Computed values

Crystal & Symmetry & Theory & Result \\
\hline
trigonal AlIrO$_6$Sr & P-31c & GAM & cell volume V 244.6 Å³; number of formula units Z 2 \\
Hf2TaTiO8 & C222 & PET-OMat-S (machine-learned potential) & cell volume V (Z = 2) 322.9 Å³ \\
rhombohedral rubidium niobate (RbNbO$_3$) & R3m & DFT (PBEsol) & cell volume V (hexagonal axes) 201.4 Å³; number of atoms in the cell 15 \\
orthorhombic Bi$_8$PdSr$_4$ & Pmm2 & r2SCAN+rVV10 & cell volume V (13 atoms) 415.2 Å³; volume per atom 31.94 Å³ \\
monoclinic CuPdRbSe$_5$ & P2$_1$/m & r2SCAN meta-GGA & cell volume V (16 atoms) 414.7 Å³ \\
monoclinic BIn$_2$NP$_2$ & Cm & DFT (PBEsol) & cell volume V (Z = 2) 201.9 Å³ \\
monoclinic In$_4$SSe$_3$ & Cm & PBE+D3(BJ) & cell volume V 456.6 Å³; number of atoms in the cell 16 \\
orthorhombic silver sulphide (Ag$_2$S) & P2$_1$2$_1$2$_1$ & r2SCAN meta-GGA & cell volume V 219.5 Å³; number of formula units Z 4 \\